DFT results

Formula; Symmetry; Functional; Result
WNiRu; Pnma, no. 62; DFT (r2SCAN); "conventional cell volume 159.7 Å³; number of formula units Z 4; volume per atom 13.31 Å³"
InPbO2; P4/mmm; DFT (PBEsol); unit cell volume (4 atoms) 64.10 Å³
Zn8Se2Te3S3; Pm; DFT (PBE); "volume of the unit cell 389.7 Å³; number of atoms in the cell 16; volume per atom 24.36 Å³"
Sc2CuH; I-4m2; DFT (r2SCAN); "unit-cell volume 120.3 Å³; number of atoms in the cell 8"
C26H16O2; P2_1/c, no. 14; PET-OMat-S+D3(BJ) (machine-learned potential); "cell volume V (88 atoms) 860.1 Å³; volume per atom 9.774 Å³"
Ni3WO6; R-3; r2SCAN+U; "unit-cell volume (hexagonal axes) 645.0 Å³; number of formula units Z 6"
Ga2PSb; I-42d; HSE12; "volume of the unit cell 385.6 Å³; number of formula units Z 4"
YInAlGaO6; R3, no. 146; DFT (PBEsol); "unit cell volume (hexagonal axes) 320.2 Å³; number of atoms in the cell 30"